Simulation summary

NaNbTe2 (P63/mmc) was studied in PET-MAD, where its (∂P/∂T)_V at 300 K (MLIP) equals 1.83 MPa/K.
Th3SiC (Cmcm) was studied in PET-OMat, where its (∂P/∂T)_V at 300 K (MLIP) equals 1.50 MPa/K.
MnWO3F3 (P1) was studied in PET-OMat, where its (∂P/∂T)_V at 300 K (MLIP) equals 1.33 MPa/K.
intermetallic Li4Ni3Zn3 (R3m) was studied in PET-OMat, where its (∂P/∂T)_V at 300 K (MLIP) equals 4.79 MPa/K.
Within PET-OMAD, CaCdPb (P-62m) is found to have a (∂P/∂T)_V at 300 K (MLIP) of 2.01 MPa/K.
Within PET-OMAD, diniobium carbide (Nb2C) (P-3m1) is found to have a (∂P/∂T)_V at 300 K (MLIP) of 2.73 MPa/K.
zinc thioaluminate (ZnAl2S4) (I-42m) was studied in PET-OMAD, where its (∂P/∂T)_V at 300 K (MLIP) equals 1.78 MPa/K.
LiHoThMg (F-43m) was studied in PET-OMat, where its (∂P/∂T)_V at 300 K (MLIP) equals 1.63 MPa/K.
Within PET-OMAD, Ta3Os9Si3B2 (P-62m) is found to have a (∂P/∂T)_V at 300 K (MLIP) of 5.14 MPa/K.
Within PET-OMAD, the technetium aluminum silicide TcAlSi (P4/nmm) is found to have a (∂P/∂T)_V at 300 K (MLIP) of 4.30 MPa/K.
cadmium indium sulfide (CdIn2S4) (I-4) was studied in PET-OMAD, where its (∂P/∂T)_V at 300 K (MLIP) equals 0.61 MPa/K.
ZrGeSb (P4/nmm) was studied in PET-OMAD, where its (∂P/∂T)_V at 300 K (MLIP) equals 3.25 MPa/K.